First-principles data

| compound | theory | p-type limit of EF − EV [eV] | n-type doping limit (E_CBM − EF) [eV] |
|---|---|---|---|
| CuPt-ordered InAs₀.₅P₀.₅ | r2SCAN+rVV10 with HSE06 band edges | -0.50 | -0.96 |